First-principles data

crystal & symmetry & theory & result \\
\hline
CsAcF$_{4}$ & R$\bar{3}$m & HSE06 & computed band gap E$_{g}$ 7.89 eV \\
Rb$_{3}$AuBr$_{2}$ & I4/mmm & HSE06 & computed lowest direct bandgap 3.46 eV \\
PbMn2O4 & P21/m & r2SCAN+U+rVV10 & net spin moment 0.00 μB per atom \\
Li$_{7}$SbSi$_{2}$O$_{10}$ & C2/m & r2SCAN & cell volume per atom 8.2 Å^3/atom \\